We ran r2SCAN+rVV10 on KCeI$_{4}$ (C2/m) and found that its calculated E$_{g}$ (direct) is 1.08 eV and its calculated electronic band gap E$_{g}$ with SOC included is 1.03 eV.